RaCeMn2O5 (#123) was studied in r2SCAN+U, where its magnetisation equals 0.066 T and its spin polarisation at Fermi level equals 80 %. KBiCuCl6 (C2) was studied in r2SCAN+U+rVV10, where its magnetisation equals 0.045 T. Within r²SCAN, Sr8Ag2Ga (Cm) is found to have a magnetisation of 0.001 T and a spin polarisation at Fermi level of -34 %. RbNpF6 (#148) was studied in r2SCAN+U, where its magnetisation equals 0.17 T. Within r²SCAN, FeIr3 (#139) is found to have a magnetisation of 0.75 T and a spin polarisation at Fermi level of 1 %. Within r²SCAN, NpPu3S4 (#221) is found to have a magnetisation of 1.35 T and a spin polarisation at Fermi level of 59 %. In2UI4Cl2 (#12) was studied in r2SCAN+rVV10, where its magnetisation equals 0.069 T. K3NaZn2F9 (#164) was studied in r²SCAN, where its magnetisation equals 0.057 T and its spin polarisation at Fermi level equals -100 %. Within r²SCAN, AgZnCr4S8 (F-43m) is found to have a magnetisation of 0.50 T and a spin polarisation at Fermi level of 91 %. RbLiNbCl6 (#163) was studied in r2SCAN+rVV10, where its magnetisation equals 0.045 T. Within r²SCAN, Rb4CuCd3F12 (#139) is found to have a magnetisation of 0.036 T. CsK4Pd3F12 (Im-3) was studied in r²SCAN, where its magnetisation equals 0.031 T and its spin polarisation at Fermi level equals -100 %. Within r²SCAN, LiCa2PuO6 (#14) is found to have a magnetisation of 0.093 T. Ba4GaNb3O12 (#229) was studied in r²SCAN, where its magnetisation equals 0.086 T and its spin polarisation at Fermi level equals 90 %.